Simulation summary

Within DFT-r2SCAN, AgRhF7 [Pnma, No. 62] is found to have an electron density-of-states effective mass of 20 m₀, an electron effective density of states (Nc) at room temperature of 2.2e+21 per cm³, an E(next same-spin CB) − E(lowest CB) of 0.00 eV, a mh* of 3.9 m₀, a density of states effective mass of holes of 3.3 m₀ and an effective density of states in the valence band at room temperature of 1.5e+20 per cm³.

Within DFT-PBEsol, the (100) surface of LaTaGe [P4/nmm] (4.0 Å film) is found to have an electronic DOS in a window of about ±0.2 eV centered on the Fermi energy of 0.983 states/eV per atom.

Al31Si [Pm-3m, No. 221] (no spin) was studied in DFT-r2SCAN, where its mean atomic volume equals 15.8 A^3/atom.

Within DFT-r2SCAN, CaZn2Ga [R-3m, No. 166] (on the lattice of CaCu2Ga) is found to have a mean nearest-neighbour distance of 2.641 angstrom and an average Zn-site bond length (10 nearest neighbors) of 2.802 angstrom.

Within r2SCAN+rVV10, P63/mmc Ta4AlC3(0001) on Fm-3m Mg2Ge(111) (remark: this method failed a lab check: work of separation) is found to have a work of separation of 1.92 J m-2.

Within DFT-r2SCAN, UReC2 [Pnma] is found to have a magnetization M of 0.28 μ_B/atom.

Within DFT-r2SCAN, the (001) facet of SnP4O12 [Pbcn, No. 60] (outermost layer O (out of 3 O), subsurface O, O, a half-occupied layer of P, P, O, 2 O (out of 3 O) and Sn, from the bulk band edges) is found to have a surface ionisation energy of 11.45 eV.

C19H13ClO [Pc, No. 7] was studied in DFT-HSE06, where its calculated VBM–CBM gap equals 2.84 eV.